| Formula | Symmetry | Functional | Bulk modulus [GPa] |
|---|---|---|---|
| cubic MgGd3O | Pm-3m | DFT-r2SCAN | 67 |